DFT results

* Nb₂CoSi₂ in Immm: DFT (PBEsol) (remark: doubtful: it relaxed to a cell whose proportions differ from the given one's by over 8%) unit cell volume (Z = 2) 138.7 Å³, volume per atom 13.87 Å³